{"compound": "Bi2CaO6", "space_group": "P-31m", "method": "HSE06 hybrid DFT", "unit cell volume (Z = 1) [Å³]": 132.3}
{"compound": "ordered RhPSe0.5S0.5", "space_group": "P2_1", "method": "r2SCAN meta-GGA", "conventional cell volume [Å³]": 189.8, "number of atoms in the cell": 12}
{"compound": "NiPtSi2", "space_group": "Pmn2_1", "method": "DFT-LDA", "volume of the unit cell [Å³]": 106.1, "number of formula units Z": 2, "volume per atom [Å³]": 13.27}
{"compound": "Sn2GeSi", "space_group": "Ama2", "method": "PET-OMat-S (machine-learned potential)", "volume of the conventional unit cell [Å³]": 463.2, "number of formula units Z": 4}
{"compound": "IrRhMn", "space_group": "P4/mmm", "method": "r2SCAN meta-GGA", "cell volume V [Å³]": 164.2, "number of formula units Z": 4}
{"compound": "CsCl-type MgPd", "space_group": "Pm-3m", "method": "r2SCAN meta-GGA", "volume of the unit cell [Å³]": 31.38, "number of formula units Z": 1, "volume per atom [Å³]": 15.69}
{"compound": "Zn2PdO4", "space_group": "Cmmm", "method": "HSE06 hybrid DFT", "volume of the conventional unit cell [Å³]": 156.5, "number of formula units Z": 2}
{"compound": "In2O3", "space_group": "R-3", "method": "r2SCAN meta-GGA", "unit cell volume (hexagonal axes) [Å³]": 403.7, "number of formula units Z": 6}
{"compound": "MgCaLiSiN3", "space_group": "C2/m", "method": "r2SCAN meta-GGA", "unit cell volume (28 atoms) [Å³]": 323.7}
{"compound": "MgCd3F8", "space_group": "Immm", "method": "DFT (PBE)", "unit cell volume [Å³]": 356.3, "number of atoms in the cell": 24}
{"compound": "Li2NaSb", "space_group": "R3m", "method": "HSE06 hybrid DFT", "conventional cell volume (hexagonal axes, Z = 3) [Å³]": 300.2, "volume per atom [Å³]": 25.02}
{"compound": "Cd2Ga8Sb8TeS", "space_group": "Pm", "method": "SG4", "unit-cell volume [Å³]": 570.2, "number of formula units Z": 1, "volume per atom [Å³]": 28.51}
{"compound": "ordered Hf0.5Zr0.5RhCuZn", "space_group": "C222", "method": "DFT (PBEsol)", "cell volume [Å³]": 236.3, "number of atoms in the cell": 16, "volume per atom [Å³]": 14.77}
{"compound": "SrSi2 (strontium disilicide)", "space_group": "P4_332", "method": "DFT (PBE)", "volume of the conventional unit cell [Å³]": 281.5, "number of formula units Z": 4}
{"compound": "spinel zinc cobaltite", "method": "DFT (PBE)", "cell volume (56 atoms) [Å³]": 541.5}
{"compound": "ZrMg", "space_group": "P4/nmm", "method": "LAK", "remark": "doubtful: it relaxed to a cell whose proportions differ from the given one's by over 8%", "conventional cell volume (4 atoms) [Å³]": 93.29}
{"compound": "Ti2TaMoSi4", "space_group": "Pmm2", "method": "DFT (PBEsol)", "volume of the conventional unit cell (Z = 1) [Å³]": 118.3}
{"compound": "VO2 (vanadium(IV) oxide)", "space_group": "C2", "method": "HSE06 hybrid DFT", "conventional cell volume [Å³]": 273.1, "number of formula units Z": 8, "volume per atom [Å³]": 11.38}
{"compound": "HfB2O5", "space_group": "P3_1", "method": "r2SCAN meta-GGA", "cell volume V [Å³]": 201.4, "number of atoms in the cell": 24, "volume per atom [Å³]": 8.390}
{"compound": "NbVC2", "space_group": "I4_1/amd", "method": "r2SCAN meta-GGA", "cell volume [Å³]": 163.0, "number of formula units Z": 4}
{"compound": "Al3LaGe2", "space_group": "P6_3/mmc", "method": "r2SCAN meta-GGA", "unit-cell volume (12 atoms) [Å³]": 240.6}
{"compound": "YOs2Si2", "space_group": "I4/mmm", "method": "r2SCAN+rVV10", "unit-cell volume [Å³]": 165.5, "number of formula units Z": 2}
{"compound": "Sr3CdO", "space_group": "P4/mmm", "method": "r2SCAN+rVV10", "conventional cell volume [Å³]": 139.6, "number of formula units Z": 1}
{"compound": "AgGaSe2 (silver gallium diselenide)", "space_group": "P3m1", "method": "r2SCAN meta-GGA", "conventional cell volume (4 atoms) [Å³]": 87.61}
{"compound": "Au4AgSb", "space_group": "Cmmm", "method": "r2SCAN meta-GGA", "volume of the unit cell [Å³]": 226.5, "number of formula units Z": 2}
{"compound": "GaAlN2", "space_group": "R3m", "method": "MACE-MPA-0 (machine-learned potential)", "unit-cell volume (hexagonal axes) [Å³]": 133.9, "number of formula units Z": 3}
{"compound": "AlGa3Sb4", "space_group": "P-43m", "method": "DFT-LDA", "volume of the conventional unit cell (8 atoms) [Å³]": 223.4, "volume per atom [Å³]": 27.92}
{"compound": "Hf2Pb2P3Cl3", "space_group": "P-6m2", "method": "r2SCAN+SOC", "conventional cell volume [Å³]": 230.8, "number of formula units Z": 1}
{"compound": "AlScN2", "space_group": "Pmc2_1", "method": "DFT (PBEsol)", "volume of the conventional unit cell [Å³]": 93.63, "number of formula units Z": 2}
{"compound": "Hf2SiRuN4", "space_group": "Pmmm", "method": "SCAN", "remark": "doubtful", "volume of the conventional unit cell (8 atoms) [Å³]": 83.53}
{"compound": "wurtzite mercuric selenide", "space_group": "P6_3mc", "method": "r2SCAN meta-GGA", "unit cell volume (4 atoms) [Å³]": 118.9}
{"compound": "CuFe2Ca3O6", "space_group": "C2/m", "method": "PET-OMat-S (machine-learned potential)", "conventional cell volume [Å³]": 299.0, "number of atoms in the cell": 24}